SrCrO4 (space group P21/c), neutral Cr vacancy, Cr-rich; r2SCAN meta-GGA; change of net moment 0.0 μB
MgTi2O4 (space group I41/a, no. 88), neutral O vacancy defect (Vac(O)), O-rich chemical potentials; r2SCAN+U; change of net moment 0.0 μB
LaPd2Ga2 (space group P4/nmm, no. 129), neutral La vacancy defect (Vac(La)), La-rich chemical potentials; r2SCAN meta-GGA (remark: ends as another defect, in which one Pd atom has left its own site and ends 1.2 Å from the empty one); change of net moment 0.0 μB
Sr2GaMoO6 (space group P21/c, no. 14), neutral Sr vacancy defect (Vac(Sr)), Sr-rich chemical potentials; r2SCAN+U; change of net moment -2 μB